First-principles data

Task: estimate the OFR2 result for MoBaAsO₆ (P3̄1c, #163) (remark: another spin order may be lower).
Answer: net moment 0.97 μB/formula unit

Task: estimate the r2SCAN result for Mn₂N (P4/mmm, #123).
Answer: net moment 0.01 μB per formula unit

Q: What does r2SCAN+rVV10 give for NiS₂C₂N₂ (C2/m, #12)?
A: The total spin moment per formula unit is 0.00 μB.

Q: What does r2SCAN give for Al₃In₂F₁₅ (P6̄m2, #187)?
A: The net magnetic moment is 0.00 μB per formula unit.

Q: What does optB86b-vdW give for MnIr (Cmmm) (remark: not the ground state)?
A: The net magnetic moment is 1.31 μB/formula unit.

Q: What does r2SCAN+rVV10 give for Bi₅La₈Se (I4̄, #82)?
A: The total spin moment per formula unit is 2.29 μB.

Task: estimate the PBE result for Fe₃TeO₆ (R3, #146) (remark: another spin order may be lower).
Answer: magnetic moment 4.18 μB per formula unit

Task: estimate the vdW-DF-cx result for D022 Pt₃V (I4/mmm, #139).
Answer: total magnetic moment per formula unit 0.48 μB